{"compound": "film of cubic ZnS(110) on Gd3NbO7(100)", "method": "r2SCAN+rVV10", "work of separation per unit area [J/m²]": 1.19, "shortest interatomic distance across the interface [Å]": 1.89, "interface dipole [eV]": 2.45}
{"compound": "film of BeTe(110) on LuNiSb(110)", "method": "r2SCAN+rVV10", "work of separation per unit area [J/m²]": 0.858, "shortest interatomic distance across the interface [Å]": 2.25, "interface dipole [eV]": 0.636}